First-principles data

Calculations on Bi6TcO12 (P-1) with r²SCAN yield a net moment of 0.00 μB/atom. With GGA-PBEsol, we obtain for Ca6CoPd8Si3 (C2/m) a net moment of 0.00 μB/atom. With r²SCAN, we obtain for PbBaTeO6 (P312, trigonal) a net moment of 0.00 μB/atom. Calculations on CuY2ErO6 (P1, triclinic) with r²SCAN (remark: 4f moments left out) yield a net moment of 0.00 μB/atom. With r²SCAN, we obtain for Pd5MnAs (P4/mmm, tetragonal) (remark: not the ground state) a net moment of 0.00 μB/atom. With r2SCAN+rVV10, we obtain for Pb4Cs3Cl12 (Im-3, cubic) a net moment of 0.00 μB/atom. Calculations on Mn2TlRb3Cl9 (P-3m1, trigonal) with r2SCAN+U+rVV10 yield a net moment of 0.00 μB/atom. With r²SCAN, we obtain for delafossite AlAuO2 (R-3m, rhombohedral) a net moment of 0.00 μB/atom. Calculations on AgPd12Cr3 (P4/mmm, tetragonal) with r²SCAN yield a net moment of 0.00 μB/atom. With r2SCAN+U, we obtain for Co2ZnAgF8 (Cmmm, orthorhombic) a net moment of 0.00 μB/atom. With r2SCAN+rVV10, we obtain for Ce2SiCl2 (R-3m, rhombohedral) a net moment of 0.00 μB/atom. Calculations on Zn2Zr4C (Fd-3m, cubic) with r²SCAN yield a net moment of 0.10 μB/atom. Calculations on Ac3RuO9B (P63, hexagonal) with r²SCAN yield a net moment of 0.00 μB/atom. Calculations on FeS2O6 (P-1, triclinic) with r2SCAN+U yield a net moment of 0.00 μB/atom. With r²SCAN, we obtain for In2FeMnO6 (Pc, monoclinic) a net moment of 0.00 μB/atom. Calculations on FeY3C4 (Immm, orthorhombic) with r²SCAN yield a net moment of 0.00 μB/atom.